{"compound": "RuYCaH6", "space_group": "F-43m", "method": "DFT (r2SCAN)", "total magnetic moment per formula unit [μB]": 0.00}
{"compound": "Sr5NbN5", "space_group": "Pbcm", "method": "hybrid DFT (HSE06)", "total magnetic moment per formula unit [μB]": 0.00}
{"compound": "NaSmCoTaO6", "space_group": "Pmn21", "method": "DFT (r2SCAN)", "remark": "4f moments left out", "total magnetic moment per formula unit [μB]": 0.00}
{"compound": "AlB2-type CrB2", "space_group": "P6/mmm", "method": "HISS", "remark": "other calculations of this phase find no net moment", "total magnetic moment per formula unit [μB]": 2.29}
{"compound": "Zr6Mn7", "space_group": "C2/m", "method": "DFT (r2SCAN)", "total magnetic moment per formula unit [μB]": 6.84}
{"compound": "β-MnO2", "space_group": "P42/mnm", "method": "r²SCAN+U", "total magnetic moment per formula unit [μB]": 0.00}
{"compound": "SrMn2F6", "space_group": "P-31m", "method": "r²SCAN+SOC", "total magnetic moment per formula unit [μB]": 10.00}
{"compound": "thorite (ThSiO4)", "method": "DFT (r2SCAN)", "total magnetic moment per formula unit [μB]": 0.00}